Computed values

GGA-PBEsol gives BeAg2SiS4 [C2] (C2 order) a CBM effective mass of 0.35 mₑ. r2SCAN meta-GGA predicts that Y3As2S [P-3m1] has an electron occupation of the 4d subshell per yttrium atom of 2.0, an electron occupation of the 4s subshell per arsenic atom of 1.5, a mean energy of the filled arsenic 4s states measured from the Fermi level of -11.22 eV, an electron occupation of the 4p subshell per arsenic atom of 4.0, a mean energy of the filled arsenic 4p states measured from the Fermi level of -3.12 eV and an electron occupation of the 3p subshell per sulfur atom of 4.7. r2SCAN+rVV10 predicts that Ba3LaInS6 [R-3c] (at 600 K) has a lattice thermal conductivity along the a axis within a single 100 nm grain of 0.76 W m⁻¹ K⁻¹, a b-axis lattice thermal conductivity of a single 100 nm grain of 0.76 W m⁻¹ K⁻¹ and a κL ∥ c (within one 100 nm grain) of 1.1 W m⁻¹ K⁻¹. r2SCAN meta-GGA gives the (0 0 1) facet of orthorhombic YZn3 [No. 62] (top layer Y, then Zn) a specific surface energy of 1.27 J m⁻². r2SCAN meta-GGA predicts that β-Li2BeSiO4 has an elastic stiffness C11 of 231 GPa, an elastic stiffness C12 of 45.2 GPa, an elastic stiffness C13 of 60.8 GPa, an elastic stiffness C22 of 228 GPa, an elastic stiffness C23 of 87.0 GPa and an elastic stiffness C33 of 198 GPa. r2SCAN meta-GGA predicts that tetragonal Ba6Fe25S27 [No. 115] has a mean-field estimate of the ordering temperature of 1040 K, a magnon band width of 316 meV and a spin wave stiffness D of 374 meV Å². r2SCAN meta-GGA gives orthorhombic BaMo2O5(SeO3)2 [No. 36] a √⟨u_a²⟩ of Ba at 298 K of 0.097 Å, an rms vibrational amplitude of Ba in the b direction at 298 K of 0.120 Å, a √⟨u_c²⟩ of Ba at 298 K of 0.109 Å, a √⟨u_a²⟩ of Mo at 298 K of 0.078 Å, an rms vibrational amplitude of Mo in the b direction at 298 K of 0.102 Å and a √⟨u_c²⟩ of Mo at 298 K of 0.097 Å. r2SCAN meta-GGA predicts that NaPdIO6 [P-31c] has a V/N of 13.0 A^3/atom. r2SCAN meta-GGA gives Y3Pd2Au [P21/m] an elastic stiffness C46 of 0.1 GPa. revPBE gives cubic CdF2 a static dielectric constant ε0 of 11.1. In experiments on it, the static permittivity is 8.33 (fluorite, 298 K). MS0 predicts that Ti2Cu3Ag3 [Pmm2] (1 + 1 superlattice) (remark: doubtful: it includes the strain energy of another functional's geometry) has a formation energy per atom of -0.01 eV per atom. r2SCAN+U predicts that monoclinic BaYFe4O7 [No. 4] has a conduction-band effective mass along b of 9.8 mₑ and a me* at 29° from c of 39 mₑ. r2SCAN+SOC predicts that electron transport in monoclinic Cs2S2O8 [No. 14] (remark: The electrons are so heavy that they may hop rather than move in bands, which the calculation assumes) has a Seebeck coefficient α for a doping density of 1e+18/cm³ at 600 K of -782 μV K⁻¹, a Seebeck coefficient α for a doping density of 1e+19/cm³ at 600 K of -583 μV K⁻¹, a Seebeck coefficient α for a doping density of 1e+20/cm³ at 600 K of -384 μV K⁻¹ and a Seebeck coefficient α for a doping density of 1e+21/cm³ at 600 K of -177 μV K⁻¹. r2SCAN+rVV10 gives orthorhombic RbLaMnS3 [No. 63] a magnetic moment per atom of 0.00 μ_B/atom. r2SCAN meta-GGA predicts that orthorhombic La3Cu3Zn8 [No. 71] has a shortest Cu–Zn distance of 2.47 Å and a shortest La–Zn distance of 3.06 Å. r2SCAN+rVV10 gives the point defect Vac_S^0 in tetradymite (Bi2Te2S) (S-rich) a formation energy before geometry optimization of 2.27 eV and a Δμ_tot of 0.0 μ_B. r2SCAN meta-GGA predicts that tetragonal Sr4Mg3Zn [No. 123] has an electron occupation of the 3d subshell per zinc atom of 10 and a mean energy of the filled zinc 3d states measured from the Fermi level of -7.12 eV. r2SCAN+rVV10 gives triclinic AgHg5O6 [No. 2] a shortest Hg–O distance of 2.02 Å and a shortest Ag–O distance of 2.11 Å. r2SCAN meta-GGA predicts that monoclinic Na3Bi2InS6 [No. 12] has a hole effective mass mh* at 2° from [100] of 0.48 mₑ, an effective mass of holes in the b direction of 1.1 mₑ and a mh* (2° from c*) of 2.2 mₑ. r2SCAN+rVV10 predicts that trigonal RbAgTcCl6 [No. 163] has an ab-plane effective electron mass of 7.3 mₑ and a c-axis electron effective mass of 40 mₑ. r2SCANh gives tetragonal PdTiO4 [No. 109] a V/N of 10.4 A^3/atom. r2SCAN meta-GGA gives tetragonal CaCoZnP [No. 129] a Co magnetic moment of 0.51 μ_B. r2SCAN, with independent particles gives orthorhombic Dy11Ni4In9 [No. 65] a film extinction coefficient at 193 nm of 2.03 and an index of refraction of the film at 193 nm of 1.11. r2SCAN meta-GGA gives monoclinic Ag4PbSiS6 [No. 8] a ρ of 5.079 g/cm³, a nearest-neighbor distance averaged over all atoms of 2.345 Å, a lattice parameter a of 7.024 Å, a unit-cell parameter b of 12.07 Å, a unit cell dimension c of 6.630 Å and a conventional unit cell angle β of 92.05 degrees. HSE06 hybrid DFT gives K3PtH5 [P4/mbm] a high-frequency dielectric constant ε∞ of 2.96, an optical refractive index of 1.72, a birefringence of 0.041, an electronic zero-frequency reflectivity R(0) of 0.070 and an electronic polarisability of 14.6 Å³ per formula unit. r2SCAN+rVV10 shifted to the HSE06 gap gives monoclinic NaOH·4H2O [No. 5] a long-wavelength limit of the optical refractive index n∞ of 1.42, a high-frequency dielectric constant ε∞ of 2.02, a refractive index n (λ = 589 nm) of 1.43, a long-wavelength birefringence of 0.016, a birefringence Δn at 589 nm of 0.017 and a Vd of 75. CAM-B3LYP predicts that tetragonal Zn3As2 [No. 137] (using the r²SCAN-relaxed structure) has a calculated bandgap energy of 2.76 eV. As measured, Zn3As2 (phase not stated) has a band gap of 0.9 eV. r2SCAN shifted to the HSE06 gap predicts that orthorhombic BaMg2F7 [No. 65] has an index of refraction along a at a wavelength of 589 nm of 2.13, an index of refraction for b-polarized light (589 nm) of 2.81 and a refractive index at 589 nm for light polarized along c of 1.19. r2SCAN+rVV10 predicts that an YPt3(111) [Pm-3m]/Se(10-10) [P3121] junction has a shortest interatomic distance across the interface of 2.39 Å and a potential step due to the interface dipole of -0.47 eV. r2SCAN meta-GGA predicts that tetragonal Sc4Ru3Au [No. 123] has an elastic stiffness C11 of 224 GPa, an elastic stiffness C12 of 110 GPa, an elastic stiffness C13 of 103 GPa, an elastic stiffness C33 of 221 GPa, an elastic stiffness C44 of 56.5 GPa and an elastic stiffness C66 of 66.8 GPa. r2SCAN meta-GGA predicts that hexagonal VTe2 [No. 187] (under biaxial strain of +2% in the (0001) plane, other dimensions fixed) has a magnetic moment per atom of 0.33 μ_B/atom. r2SCAN meta-GGA predicts that La4MgCo [F-43m] has a formation energy per atom of -0.06 eV per atom.